Computed values

Crystal, Space group, Method, Result
TaGa2, P6_3/mmc, DFT (r2SCAN), unit-cell volume (12 atoms) 184.1 Å³; volume per atom 15.34 Å³
LiPd2Cu, P4/mmm, DFT-PBEsol, unit-cell volume (4 atoms) 51.32 Å³
Na3Y2BiSe6, C2/m, r²SCAN+rVV10, unit-cell volume 614.2 Å³; number of atoms in the cell 24
Ac3AsSe3, R3c, DFT (r2SCAN), "unit-cell volume (hexagonal axes, 42 atoms) 1259 Å³; volume per atom 29.98 Å³"
NiAu4Cu3, Pmmm, PET-OMat-S (machine-learned potential), unit-cell volume (8 atoms) 117.7 Å³
Ti3SiC4, Immm, DFT (r2SCAN), unit-cell volume 153.3 Å³; number of atoms in the cell 16
ZrScRh10, C2/m, HSEsol, unit-cell volume 338.0 Å³; number of formula units Z 2; volume per atom 14.08 Å³
Nb2Ni, C2/m, DFT (r2SCAN), unit-cell volume (6 atoms) 92.30 Å³; volume per atom 15.38 Å³
La3Ag3Al2, Pm, DFT (r2SCAN), unit-cell volume (32 atoms) 809.6 Å³
CdZnSSe, Pmm2, DFT (LDA), unit-cell volume (4 atoms) 92.69 Å³; volume per atom 23.17 Å³
Cs3CuO, P6_3/mmc, DFT (LDA), unit-cell volume (Z = 2) 345.0 Å³
Al6N5As, Cm, DFT-PBE, unit-cell volume (Z = 2) 296.8 Å³; volume per atom 12.37 Å³
ordered K0.8Na0.2F, R-3m, DFT (r2SCAN), "unit-cell volume (hexagonal axes, 30 atoms) 520.8 Å³"
Sc4Se3Te3, C2, MS2, unit-cell volume (20 atoms) 539.6 Å³
Pd5TlSe, P4/mmm, DFT (r2SCAN), unit-cell volume (Z = 1) 119.0 Å³; volume per atom 17.00 Å³
HfNbZr2Ti2N6, Amm2, DFT-PBEsol, unit-cell volume 258.5 Å³; number of formula units Z 2